* intermetallic Y<sub>2</sub>Pt<sub>6</sub>Al, (001) film, approximately 12 Å thick, indexed in the ordered unit cell, with Cu on the outermost Pt sites: DFT (PBEsol) mean NN distance 2.559 Å, thickness excluding van der Waals radii 9.530 Å, nearest-neighbor distance between a substituted site and the rest of the film 2.434 Å
* SSn<sub>7</sub>Te<sub>6</sub> in R-3m, lattice fixed to that of Pb<sub>7</sub>STe<sub>6</sub>: r2SCAN meta-GGA mean NN distance 3.211 Å, Sn-site bond length averaged over the 6 nearest neighbours 3.228 Å
* DyCd2 in P6/mmm, (11-20) surface, 9.9 Å film: DFT (PBEsol) mean NN distance 2.985 Å, distance between the top and bottom atomic planes of the slab 7.538 Å, shortest interatomic distance 2.803 Å
* In3PSb2 in Cm, (010) surface, 13.4 Å film: r2SCAN meta-GGA mean NN distance 2.666 Å, distance between the top and bottom atomic planes of the slab 12.33 Å, shortest interatomic distance 2.543 Å
* VCrFe2 in F-43m, (110) surface, 4.0 Å film: DFT (PBEsol) mean NN distance 2.241 Å, distance between the top and bottom atomic planes of the slab 2.022 Å, shortest interatomic distance 2.167 Å
* Ni3Mn3Ga2 in Pmmm, on the lattice of Ni3Zn3Ga2: DFT (PBEsol) mean NN distance 2.535 Å, Mn-site bond length averaged over the 12 nearest neighbours 2.598 Å
* YBO3 in P21/m, on the lattice of LaBO3: DFT (PBEsol) mean NN distance 1.568 Å, Y-site bond length averaged over the 12 nearest neighbours 2.702 Å
* WNb2Ge2Si4 in C2/m, +3% uniaxial strain along [001], other dimensions held: r2SCAN meta-GGA mean NN distance 2.672 Å, smallest first-neighbour distance of tungsten 2.672 Å, distance from W to its farthest first-shell neighbor 2.818 Å
* cesium antimonide Cs<sub>2</sub>Sb in Pnma, (110)-oriented surface, thickness t = 8.8 Å: r2SCAN meta-GGA mean NN distance 3.449 Å, distance between the top and bottom atomic planes of the slab 11.13 Å, shortest interatomic distance 2.878 Å
* CaPt2In in P63/mmc, (10-10) surface, 11.8 Å film: r2SCAN meta-GGA mean NN distance 2.755 Å, distance between the top and bottom atomic planes of the slab 10.32 Å, shortest interatomic distance 2.635 Å
* HfV2WN4 in Pmm2, on the lattice of HfNb2WN4: r2SCAN meta-GGA mean NN distance 2.171 Å, V-site bond length averaged over the 6 nearest neighbours 2.219 Å
* Cu2InAlS4 in I-42m, (100) surface, 5.4 Å film: r2SCAN meta-GGA mean NN distance 2.261 Å, distance between the top and bottom atomic planes of the slab 5.044 Å, shortest interatomic distance 2.166 Å
* lautite (AsCuS), (110)-oriented surface, thickness t = 7.1 Å: DFT (PBEsol) mean NN distance 2.239 Å, distance between the top and bottom atomic planes of the slab 5.944 Å, shortest interatomic distance 2.196 Å
* Ga2SbB2P5 in Cm, on the lattice of Ga2AlB2P5: DFT (PBEsol) mean NN distance 2.102 Å, Sb-site bond length averaged over the 4 nearest neighbours 2.581 Å
* barium bismuth fluoride BaBi<sub>2</sub>F<sub>12</sub> in P-1, sheet, 1L: r2SCAN+D3(BJ) mean NN distance 2.054 Å, thickness excluding van der Waals radii 8.234 Å, a-axis lattice constant 4.977 Å, b-axis lattice constant 4.978 Å
* BaSi2 in P4332, +1.5% biaxial strain in the (001) plane, other dimensions held: r2SCAN meta-GGA mean NN distance 2.784 Å, smallest first-neighbour distance of silicon 2.472 Å, distance from Si to its farthest first-shell neighbor 2.479 Å
* intermetallic PtCu<sub>6</sub> in R-3, (10-11)-oriented surface, thickness t = 12.9 Å: r2SCAN meta-GGA mean NN distance 2.493 Å, distance between the top and bottom atomic planes of the slab 11.98 Å, shortest interatomic distance 2.431 Å
* RaAg2SnS4 in I222, (010) surface, 10.8 Å film: HSE06 hybrid DFT mean NN distance 2.523 Å, distance between the top and bottom atomic planes of the slab 10.31 Å, shortest interatomic distance 2.391 Å
* niobium cobalt gallium arsenide Nb<sub>2</sub>Co<sub>2</sub>GaAs in I-42d, lattice fixed to that of Nb<sub>2</sub>Co<sub>2</sub>GaSb: HSE06 hybrid DFT mean NN distance 2.480 Å, As-site bond length averaged over the 4 nearest neighbours 2.459 Å
* AsBr6KLi2 in No. 148, (11-20)-oriented surface, thickness t = 10.0 Å: DFT (PBEsol) mean NN distance 2.615 Å, distance between the top and bottom atomic planes of the slab 9.197 Å, shortest interatomic distance 2.453 Å
* InAl3Sb2As2 in R3m, on the lattice of InGa3Sb2As2: r2SCAN meta-GGA mean NN distance 2.532 Å, Al-site bond length averaged over the 4 nearest neighbours 2.586 Å
* In4AlPAs4 in I-4m2, (100) surface, 6.3 Å film: HSE06 hybrid DFT mean NN distance 2.557 Å, distance between the top and bottom atomic planes of the slab 4.810 Å, shortest interatomic distance 2.450 Å
* niobium molybdenum tungsten selenide Nb<sub>2</sub>MoWSe<sub>8</sub> in Pm, +2% biaxial strain parallel to (001): r2SCAN+D3(BJ) (remark: doubtful: the cell's symmetry or starting geometry may have kept it from a lower structure) mean NN distance 2.574 Å
* C<sub>4</sub>HfMo<sub>2</sub>Si in P3m1, lattice fixed to that of TiMo<sub>2</sub>SiC<sub>4</sub>: r2SCAN meta-GGA mean NN distance 1.974 Å, Hf-site bond length averaged over the 4 nearest neighbours 2.106 Å
* PbSnO3 in R-3, (11-20) surface, 10.9 Å film: r2SCAN meta-GGA mean NN distance 2.094 Å, distance between the top and bottom atomic planes of the slab 10.07 Å, shortest interatomic distance 2.006 Å
* copper gallium telluride Cu<sub>3</sub>GaTe<sub>4</sub> in I-42m, lattice fixed to that of Ag<sub>3</sub>GaTe<sub>4</sub>: r2SCAN meta-GGA mean NN distance 2.705 Å, Cu-site bond length averaged over the 4 nearest neighbours 2.698 Å
* CNb<sub>2</sub>Si in P6<sub>3</sub>/mmc, (0001) biaxial strain, ε<sub>∥</sub> = +2%, ε<sub>⊥</sub> = 0: r2SCAN meta-GGA mean NN distance 2.352 Å, smallest first-neighbour distance of silicon 2.684 Å, distance from Si to its farthest first-shell neighbor 2.684 Å
* C8H18N2Te4 in C2/m, +1.5% biaxial strain in the (100) plane, other dimensions held: r2SCAN+D3(BJ) mean NN distance 1.229 Å, smallest first-neighbour distance of hydrogen 1.055 Å, distance from H to its farthest first-shell neighbor 1.096 Å
* intermetallic AuAg<sub>2</sub>SnBi in P3m1, lattice fixed to that of AuIn<sub>2</sub>SnBi: r2SCAN meta-GGA mean NN distance 2.889 Å, mean first-shell distance ⟨R⟩ for the Ag site 2.957 Å
* intermetallic W<sub>4</sub>Fe in I4/m, lattice fixed to that of Cr<sub>4</sub>Fe: r2SCAN meta-GGA mean NN distance 2.410 Å, W-site bond length averaged over the 14 nearest neighbours 2.613 Å
* intermetallic Ta<sub>6</sub>W<sub>5</sub>Al in Immm, (001)-oriented surface, thickness t = 13.6 Å: r2SCAN meta-GGA mean NN distance 2.741 Å, distance between the top and bottom atomic planes of the slab 11.40 Å, shortest interatomic distance 2.672 Å
* CaSSeY in R3m, [0001]–[1-100] shear strain: +1.2%: r2SCAN meta-GGA mean NN distance 2.809 Å, smallest first-neighbour distance of selenium 2.874 Å, distance from Se to its farthest first-shell neighbor 2.936 Å